[r²SCAN+rVV10] β-SnSe, (001) biaxial strain, ε = +1.5% (remark: doubtful): lattice parameter b = 11.97 angstrom